Simulation summary

compound & symmetry & system & theory & remark & result \\
\hline
ScAl$_{7}$N$_{8}$ & Cm & substitutional carbon impurity at the nitrogen site, site 4b at 0.03 0.26 0.18 & HSE & - & zero-phonon energy for electron capture at a centre of charge 0 2.92 eV; reorganisation energy λ for electron capture by a centre of charge 0 0.78 eV; average phonon energy ⟨ħω⟩ for electron trapping at a defect of charge 0 73 meV; lower limit of the Huang-Rhys parameter for electron capture at q = 0 10.8; classical activation energy for non-radiative electron capture by a centre of charge 0 1.46 eV; emission maximum assuming radiative electron capture by a center of charge 0 2.14 eV \\
SrIrPdGaSn & P4/nmm & - & r²SCAN & - & magnitude of C$_{Q}$(Pd) 48.2 MHz; highest nuclear quadrupole resonance frequency of palladium 14.5 MHz; zz component of the Ga electric-field-gradient tensor in its principal axis system 0.28 ×10²¹ V/m²; gallium electric field gradient (EFG) asymmetry parameter 0.00; magnitude of C$_{Q}$(Ga) 1.16 MHz; highest nuclear quadrupole resonance frequency of gallium 0.582 MHz \\
LiBH4·H2O & P21/c & - & r2SCAN+rVV10 & - & m$_{dh}$* 17 m_0; effective DOS N$_{v}$ (T = 300 K) 1.7e+21 per cm³; valence-band separation E$_{v1}$ − E$_{v2}$ 0.00 eV \\
PmYCl3 & C2/m & - & HSE & 4f levels left out & computed smallest direct band-gap energy E$_{g}$,dir 1.24 eV \\
MgHgSi$_{2}$As$_{4}$ & I$\bar{4}$ & at 600 K & r²SCAN & - & κ$_{L}$ ∥ a (within one 100 nm grain) 1.2 W/m·K; lattice thermal conductivity along the b axis within a single 100 nm grain 1.2 W/m·K; phonon thermal conductivity in the c direction inside one 100 nm grain 0.95 W/m·K \\
FeVMoO$_{7}$ & P$\bar{1}$ & - & r2SCAN+U & - & maximum phonon wavenumber 1036 cm-1; highest zone-centre LO frequency 1029 cm-1; mean vibrational frequency 395 cm-1; Debye temperature from the mean phonon frequency 757 K; largest phonon band gap 177 cm-1; phonon zero-point energy E$_{ZP}$ 73.4 meV atom⁻¹ \\
TlPbGeO$_{3}$F & P$\bar{6}$m2 & - & SevenNet-l3i5 (machine-learned potential) & - & lowest optical-branch frequency at the BZ center (negative for an imaginary mode) -162.0 cm-1 \\
Rb2UI4Br2 & C2/m & - & HSE & - & computed bandgap 2.60 eV \\